First-principles data

Compound	Symmetry	Method	Result
BaPb₂(BO₃)₂	P-3, #147	r2SCAN+rVV10	area-normalized exfoliation energy 13.4 meV/Å^2; exfoliation energy 28 meV per atom; exfoliation energy from a more stable stacking 14.5 meV/Å^2; monolayer ionization energy 5.26 eV
PbO	Cmce	r2SCAN+rVV10	area-normalized exfoliation energy 22.7 meV/Å^2; exfoliation energy 70 meV per atom; monolayer ionization energy 5.09 eV
PtTe	R-3m	r2SCAN+rVV10	area-normalized exfoliation energy 41.0 meV/Å^2; exfoliation energy 139 meV per atom; monolayer density of states at the Fermi level 0.56 per eV per atom; Φ_monolayer 4.77 eV; monolayer thickness excluding van der Waals radii 4.04 Å
BiScTe₃	R3m, #160	vdW-DF-cx	area-normalized exfoliation energy 27.0 meV/Å^2
C2H6CuISe	P21/c	r2SCAN+rVV10	area-normalized exfoliation energy 12.1 meV/Å^2; exfoliation energy 21 meV per atom; monolayer ionization energy 4.64 eV; depth of the monolayer conduction band minimum below the vacuum level 1.60 eV
aluminum sulfide	R-3m, #166	r2SCAN+rVV10	area-normalized exfoliation energy 16.8 meV/Å^2
GdI₂Br	C2/m, #12	r2SCAN+rVV10	area-normalized exfoliation energy 9.7 meV/Å^2; exfoliation energy 58 meV per atom; exfoliation energy from a more stable stacking 10.3 meV/Å^2; monolayer ionization energy 6.99 eV
SrAs₂O₄	C2/m, #12	r2SCAN+rVV10	area-normalized exfoliation energy 14.0 meV/Å^2; exfoliation energy 27 meV per atom; exfoliation energy from a more stable stacking 14.5 meV/Å^2; monolayer ionization energy 6.05 eV
Y₃ZnC₃	Pmma, #51	r2SCAN+rVV10	area-normalized exfoliation energy 226.3 meV/Å^2; exfoliation energy 404 meV per atom; monolayer density of states at the Fermi level 0.46 per eV per atom; Φ_monolayer 4.73 eV; net moment μ_net of the free-standing layer 0.80 μB per formula unit
AlGeTe₃	Cmc2₁, #36	r2SCAN+rVV10	area-normalized exfoliation energy 17.4 meV/Å^2; exfoliation energy 49 meV per atom; monolayer density of states at the Fermi level 0.49 per eV per atom; Φ_monolayer 5.26 eV; monolayer thickness excluding van der Waals radii 8.03 Å
silicon phosphide	P-3m1, #164	r2SCAN+rVV10	area-normalized exfoliation energy 15.8 meV/Å^2; exfoliation energy 43 meV per atom; exfoliation energy from a more stable stacking 17.6 meV/Å^2; monolayer ionization energy 6.14 eV
gallium bismuthide	P4/nmm, #129	r2SCAN+rVV10	area-normalized exfoliation energy 26.4 meV/Å^2; exfoliation energy without dispersion correction 10.35 meV/Å^2